Computed values

Compound	Space group	System	Method	out-of-plane strain normal to (10-10) [%]
Ba2Rh2Zn	R-3m, rhombohedral	+0.8% biaxial strain in the (10-10) plane	PBEsol	-0.243